First-principles data

crystal & space group & case & method & interfacial adhesion work W_adh with MgO(001) (relaxed and evaluated with an ML potential, without DFT relaxation) [J m-2] & wetting ratio with the (001) surface of MgO predicted by a machine-learning force field on a geometry optimised by that force field and not by DFT \\
\hline
Zn3MoZr4 & Im-3m & partner: MgO(001), face: (1 0 0) & a learned potential, on a structure that it relaxed and DFT didn't & 0.60 & 0.14 \\